Computed values

Ta3W (space group P4/mmm) by PW91 => near-Fermi-level density of states (DOS, window half-width ≈ 0.2 eV) 1.098 states/eV per atom, mean Fermi velocity ⟨vF⟩ 5.481 10⁵ m/s